Computed values

According to HSE06, chalcopyrite copper gallium sulfide has a volume of the conventional unit cell of 303.0 Å³, a number of atoms in the cell of 16 and a volume per atom of 18.94 Å³.